V11W2 [R-3m, No. 166] by DFT-r2SCAN => density of states at the Fermi level with spin-orbit coupling 0.60 per eV per atom, E_coh with spin-orbit coupling 5.04 eV atom⁻¹
wurtzite InN [P63mc], +3% shear strain between [1-100] and [0001] by DFT-HSE06 => computed direct band gap 0.685 eV, strain energy 2.256 meV/atom, tangential stress 1.796 GPa; vs observed: unstrained InN (P63mc): band gap 0.7 eV (approximate)
Rb2Tl2GeO4 [P21/m] by r2SCAN+rVV10 => electric field gradient (EFG) Vzz at germanium nuclei 5.43 ×10²¹ V/m², Ge quadrupolar asymmetry parameter ηQ 0.73, abs(CQ) for Ge 25.7 MHz, highest zero-field quadrupole resonance frequency of the Ge nuclei 4.10 MHz
C6H10MnN8O [P-1] by r2SCAN+rVV10 => second-order elastic constant C24 -1.9 GPa, second-order elastic constant C25 2.4 GPa, second-order elastic constant C26 -5.8 GPa, second-order elastic constant C34 -5.0 GPa, second-order elastic constant C35 -4.4 GPa, second-order elastic constant C36 -1.9 GPa